First-principles data

Task: estimate the optB88-vdW result for WMoS4 in P-6m2.
Answer: conventional cell volume 109.5 Å³, number of formula units Z 1 and volume per atom 18.25 Å³

Q: What does rev-vdW-DF2 give for Mg3GeO in Pm-3m?
A: The conventional cell volume (Z = 1) is 74.90 Å³.

Task: estimate the GGA-PBE result for Cd4HgTe5 in Imm2.
Answer: conventional cell volume 720.6 Å³ and number of formula units Z 2

Q: What does PET-OMat-S (machine-learned potential) give for BaAuSn in Imm2?
A: The conventional cell volume is 361.9 Å³ and the number of formula units Z is 4.

Task: estimate the r²SCAN result for potassium tungstate in C2/m.
Answer: conventional cell volume 511.3 Å³ and number of atoms in the cell 28

Q: What does r²SCAN give for Ca3PdAg in P21/c?
A: The conventional cell volume is 562.8 Å³, the number of atoms in the cell is 20 and the volume per atom is 28.14 Å³.

Q: What does MACE-MPA-0 (machine-learned potential) give for ordered SrHf0.5Zr0.5O3 in I4/m?
A: The conventional cell volume (20 atoms) is 283.6 Å³ and the volume per atom is 14.18 Å³.

Q: What does GGA-PBEsol give for RuCo3PtSi10 in Imm2?
A: The conventional cell volume (Z = 2) is 407.5 Å³ and the volume per atom is 13.58 Å³.